SevenNet-l3i5 (machine-learned potential) run on rock-salt InP finished: unit cell volume (8 atoms) = 170.1 Å³
PBEsol run on Ta8Co3NiAl12 (R-3m) finished: unit-cell volume (hexagonal axes, Z = 3) = 1039 Å³
r2SCAN run on In₂GaAl₂Sb₅ (Imm2) finished: conventional cell volume = 630.3 Å³, number of formula units Z = 2, volume per atom = 31.52 Å³
r2SCAN run on CoPt₆Ni₅ (Immm) finished: cell volume V (Z = 2) = 316.6 Å³, volume per atom = 13.19 Å³
PBEsol run on Ti₄Cu₃Ag₃ (Amm2) (remark: not the ground state) finished: volume of the unit cell = 301.4 Å³, number of atoms in the cell = 20, volume per atom = 15.07 Å³
PBE run on Ba₄Ag₃Ge₂₀ (Pm-3n) finished: cell volume = 1331 Å³, number of atoms in the cell = 54
r2SCAN run on Pb₂AlNbO₆ (Fm-3m) finished: unit cell volume (40 atoms) = 482.9 Å³
PBEsol run on rock-salt SnP finished: volume of the conventional unit cell = 171.7 Å³, number of formula units Z = 4
PBEsol run on CdZn₃Si₂O₈ (R-3m) finished: unit-cell volume (hexagonal axes) = 428.1 Å³, number of formula units Z = 3
r2SCAN run on YCrF₆ (R-3) finished: unit cell volume (hexagonal axes) = 362.9 Å³, number of formula units Z = 3, volume per atom = 15.12 Å³
PET-MAD-S 1.6 (machine-learned potential) run on Nb₃W₆Ta₂Mo (Immm) finished: conventional cell volume (24 atoms) = 401.0 Å³
LDA run on CaBe₂Ge₂ (P4/nmm) finished: unit cell volume (10 atoms) = 150.1 Å³, volume per atom = 15.01 Å³
TPSSh run on BaSrAgAuO₄ (P-1) finished: unit cell volume = 134.2 Å³, number of formula units Z = 1, volume per atom = 16.77 Å³
r2SCAN+rVV10 run on MgGa2As2 (R-3m) finished: unit cell volume (hexagonal axes, Z = 3) = 314.4 Å³, volume per atom = 20.96 Å³
r2SCAN+rVV10 run on Ag₁₂Zn₁₁In₁₂OsSe₃₆ (Cm) finished: volume of the conventional unit cell (Z = 2) = 3709 Å³
r2SCAN run on CaIn₅O₈ (R-3m) finished: volume of the unit cell (hexagonal axes, Z = 3) = 590.5 Å³, volume per atom = 14.06 Å³
rev-vdW-DF2 run on FeBr₃ (R-3) (remark: not the ground state) finished: unit cell volume (hexagonal axes) = 647.6 Å³, number of atoms in the cell = 24
r2SCAN+rVV10 run on GdFe5Si3 (P4/mmm) finished: cell volume V = 122.7 Å³, number of atoms in the cell = 9
r2SCAN+U run on WF₃ (Im-3) finished: cell volume = 498.2 Å³, number of atoms in the cell = 32
r2SCAN+rVV10 run on Rb₂Zn₃SiP₄ (C222) finished: conventional cell volume = 441.0 Å³, number of atoms in the cell = 20
r2SCAN+rVV10 run on K₃Tb₃ThSe₈ (R-3m) finished: conventional cell volume (hexagonal axes) = 1390 Å³, number of formula units Z = 3
PBEsol run on Fe (Fm-3m) (remark: doubtful) finished: cell volume V = 39.40 Å³, number of atoms in the cell = 4
r2SCAN run on LaScO₃ (P3m1) finished: volume of the unit cell = 69.56 Å³, number of atoms in the cell = 5
r2SCAN run on ScCo2In (Cmmm) finished: cell volume = 116.8 Å³, number of formula units Z = 2, volume per atom = 14.60 Å³